Compound	Symmetry	Functional	Result
In(SH)S	#31	DFT-r2SCAN	unit cell volume 147.5 Å³; number of formula units Z 2
GaBAs₂	#115	optB88-vdW	unit cell volume 75.02 Å³; number of atoms in the cell 4; volume per atom 18.75 Å³
LiMn₆Ge₆	#191	DFT-PBE	unit cell volume (Z = 1) 184.5 Å³
Mg₂CdN₂	#139	DFT-r2SCAN	unit cell volume 172.7 Å³; number of atoms in the cell 10
Al5As3Sb2	Imm2	DFT-HSE06	unit cell volume 506.6 Å³; number of atoms in the cell 20; volume per atom 25.33 Å³
CaPtNiSi₂	#119	optPBE-vdW	unit cell volume (10 atoms) 168.2 Å³; volume per atom 16.82 Å³
LiPd2CuH2	Cmmm	r2SCAN+rVV10	unit cell volume 117.0 Å³; number of atoms in the cell 12
La₂IrRu₂Ni	#12	DFT-r2SCAN	unit cell volume 219.3 Å³; number of atoms in the cell 12
LaZn₄	#63	DFT-PBEsol	unit cell volume (20 atoms) 375.7 Å³
Cd₃Hg₂ZnSe₆	#156	Stillinger-Weber (force field)	unit cell volume (Z = 1) 322.9 Å³
K₂MnI₂Cl₄	#139	DFT-HSE06	unit cell volume 574.2 Å³; number of atoms in the cell 18
GdPtBi	F-43m	DFT-r2SCAN	unit cell volume 306.8 Å³; number of atoms in the cell 12
Ti₃VCN	#44	MACE-MPA-0 (machine-learned potential)	unit cell volume (12 atoms) 150.3 Å³
Al₇GaP₂As₆	#25	PET-MAD-S 1.6 (machine-learned potential)	unit cell volume 356.7 Å³; number of atoms in the cell 16
Cd₂SSe	#122	DFT-HSE06	unit cell volume 435.4 Å³; number of atoms in the cell 16
CoTi(PO₄)₂	#1	r2SCAN+U	unit cell volume 435.2 Å³; number of formula units Z 3
ZrPd₇As₂	#139	DFT-PBEsol	unit cell volume 322.5 Å³; number of atoms in the cell 20
NbOsRh₂	#12	DFT-r2SCAN	unit cell volume 116.7 Å³; number of atoms in the cell 8
Cu₂Al₃	#164	CHGNet 0.3.0 (machine-learned potential)	unit cell volume (5 atoms) 75.50 Å³; volume per atom 15.10 Å³
MnCo	#65	DFT-r2SCAN	unit cell volume (Z = 10) 242.2 Å³
FePd₃	#59	DFT-r2SCAN	unit cell volume (Z = 2) 115.1 Å³
ScTiTaO₆	#163	TPSS	unit cell volume 208.8 Å³; number of atoms in the cell 18
Mg3Zn3Se5Te	P3m1	PET-OMAD-S (machine-learned potential)	unit cell volume (12 atoms) 302.3 Å³; volume per atom 25.19 Å³
TiSSe	Pc	PET-OMAD-S (machine-learned potential)	unit cell volume (Z = 4) 308.8 Å³
KH₃Se₂O₆	#60	rev-vdW-DF2	unit cell volume 627.8 Å³; number of atoms in the cell 48; volume per atom 13.08 Å³
Mn₂SbI	#166	r2SCAN+rVV10	unit cell volume (hexagonal axes) 309.6 Å³; number of atoms in the cell 12; volume per atom 25.80 Å³
Ag₃BO₃-II	-	DFT-r2SCAN	unit cell volume (hexagonal axes) 609.4 Å³; number of formula units Z 6; volume per atom 14.51 Å³
Co₄Rh	#87	DFT-r2SCAN	unit cell volume 116.5 Å³; number of atoms in the cell 10; volume per atom 11.65 Å³
La₂Ir₃Pd₄	#69	DFT-r2SCAN	unit cell volume (Z = 4) 670.1 Å³; volume per atom 18.61 Å³
Sr3InO	Pm-3m	r2SCAN+rVV10	unit cell volume (5 atoms) 138.8 Å³
Cs₂Te	#194	DFT-PBE	unit cell volume 304.2 Å³; number of atoms in the cell 6
Mo₄As₇P	#156	DFT-r2SCAN	unit cell volume (12 atoms) 224.2 Å³